DFT results

Nb2TaC3 (Immm, #71)
functional: MACE-MPA-0 (machine-learned potential)
unit cell volume (Z = 2): 136.2 Å³

SrInO4N (P2_1/c, #14)
functional: r²SCAN
cell volume V: 406.8 Å³
number of formula units Z: 4

beta-YPS
functional: MACE-MPA-0+D3(BJ) (machine-learned potential)
unit-cell volume (Z = 2): 290.7 Å³

Co2SiGe2 (P-3m1, #164)
functional: HSE12s+SOC
volume of the unit cell: 62.16 Å³
number of atoms in the cell: 5

La3PH4S (I4mm)
functional: r²SCAN
cell volume (Z = 2): 315.9 Å³

HfTaCN (Pmm2)
functional: GGA-PBEsol
cell volume V: 92.24 Å³
number of atoms in the cell: 8
volume per atom: 11.53 Å³

Ni4PbCa9Li2Si8O32 (P1, #1)
functional: r²SCAN
unit-cell volume (56 atoms): 693.3 Å³
volume per atom: 12.38 Å³

barium chromate(VI) (Pnma, #62)
functional: optB88-vdW
unit cell volume: 369.6 Å³
number of atoms in the cell: 24